DFT-HSE06 predicts that a S dopant on an O site (S_O) in a-La18.18Si18.18O63.64 (remark: this method missed its lab check; a learned potential made the glass) has a standard deviation over sites of the vertical charge transition level above the VBM, charge +2 to +1 of 0.28 eV, a standard deviation over sites of the vertical charge transition level above the VBM, charge +1 to 0 of 0.48 eV and a standard deviation over sites of the vertical charge transition level above the VBM, charge -1 to 0 of 0.79 eV.

DFT-HSE06 gives electrons trapped by the film itself in a-Ta28.57O71.43 (remark: this method missed its lab check; a learned potential made the glass) a standard deviation over sites of the vertical charge transition level above the VBM, charge -1 to 0 of 0.34 eV and a standard deviation over sites of the vertical charge transition level above the VBM, charge -2 to -1 of 0.47 eV.